compound, symmetry, system, functional, remark, electron effective mass [m_e]
KSr2IrH8, P-3m1, -, r2SCAN, -, 1.30
monoclinic potassium osmium oxide (K5OsO6), No. 12, -, r2SCAN, -, 7.50
monoclinic cesium plutonium zirconium telluride (Cs3Pu2ZrTe6), No. 12, -, r2SCAN+rVV10, -, 3.40
SrCrTeO6, P312, -, r2SCAN, -, 34.00
tetragonal Al5AsSb4, No. 82, -, TASK, doubtful, 0.34
monoclinic RbPrSiTe4, No. 11, -, r2SCAN+rVV10, -, 0.71
MnCl2, P4/nbm, -, PBEsol, -, 1.17
monoclinic potassium yttrium plutonium oxide (K2YPuO4), No. 10, -, r2SCAN, -, 14.00
tetragonal sodium zinc vanadium oxide (Na2ZnV2O7), No. 113, -, r2SCAN, -, 17.00
trigonal PbCrAsO6, No. 149, -, r2SCAN+U, -, 5.00
tetragonal K3IO5, No. 129, -, r2SCAN, -, 0.76
orthorhombic magnesium zinc sulfide (MgZn5S6), No. 21, "uniaxially strained by -3% along [001], zero transverse strain", PBEsol, -, 0.19
Na2CaRuO4, Imma, -, r2SCAN, -, 5.60
monoclinic Ho4TiO4Se4, No. 12, -, r2SCAN, -, 0.55
orthorhombic francium thallium arsenide (Fr2TlAs), No. 38, -, r2SCAN+rVV10, -, 0.57
monoclinic samarium iridium oxide (Sm5Ir2O12), No. 12, -, r2SCAN, -, 34.00
monoclinic Sc4S3O3, No. 5, -, PBEsol, -, 0.63
orthorhombic manganese chromium neptunium oxide (Mn2CrNpO8), No. 35, -, r2SCAN+U, -, 24.00
TiSeHI, R3m, -, r2SCAN, -, 1.06
rhombohedral potassium sodium gallium fluoride (K2NaGa3F12), No. 166, -, r2SCAN, -, 0.57
KTlNpCl6, P-31c, -, r2SCAN+rVV10, -, 28.00
orthorhombic scandium yttrium nitride (Sc3Y2N5), No. 71, -, r2SCAN, doubtful, 0.23
scheelite-type AgIO4, -, -, r2SCAN, -, 0.38
triclinic calcium chromium nitride (Ca2CrN3), No. 2, -, r2SCAN, -, 1.80